Computed values

HfZrGe [P4/nmm]
functional: HSEsol
unit cell volume (6 atoms): 116.4 Å³

ScTaCoZn [P4mm]
functional: DFT-r2SCAN
remark: doubtful: the cells may be in different spin or electronic states, so their differences needn't come from the stated change
unit cell volume (4 atoms): 63.37 Å³

SnGeSi6 [Pm]
functional: MACE-MPA-0 (machine-learned potential)
unit cell volume: 179.6 Å³
number of formula units Z: 1

Ge2HfN4 [Pm]
functional: PET-OMat-S (machine-learned potential)
unit cell volume (Z = 2): 198.1 Å³
volume per atom: 14.15 Å³

Ni6Co5Pt [Pm]
functional: PET-OMat-S (machine-learned potential)
unit cell volume: 135.6 Å³
number of atoms in the cell: 12

InGa2NAs2 [Imm2]
functional: rMS-RPBEl
unit cell volume (Z = 2): 246.5 Å³

Ba3CeNp2O9 [P-3m1]
functional: r2SCAN+U
unit cell volume (15 atoms): 263.1 Å³

ZrV2C2 [R-3m]
functional: DFT-PBEsol
unit cell volume (hexagonal axes): 173.2 Å³
number of formula units Z: 3

Sr2InTaO6 [C2/m]
functional: DFT-r2SCAN
unit cell volume (20 atoms): 270.3 Å³

LiCuH2 [P4/mmm]
functional: PET-MAD-S 1.6 (machine-learned potential)
unit cell volume: 28.54 Å³
number of formula units Z: 1
volume per atom: 7.135 Å³

ordered W0.5Mo0.5Se3 [P4/mmm]
functional: PET-OMAD-S (machine-learned potential)
unit cell volume: 232.8 Å³
number of atoms in the cell: 8
volume per atom: 29.09 Å³

Sr2SnNbO6 [P4/mmm]
functional: BLYP
unit cell volume (Z = 1): 153.3 Å³
volume per atom: 15.33 Å³